{"compound": "LaNiRhSnAs", "space_group": "P4/nmm", "method": "r2SCAN", "electron occupation of the 4s subshell per arsenic atom": 1.5, "occupied As 4s band centre relative to EF [eV]": -11.62, "electron occupation of the 4p subshell per arsenic atom": 3.7, "occupied As 4p band centre relative to EF [eV]": -3.96}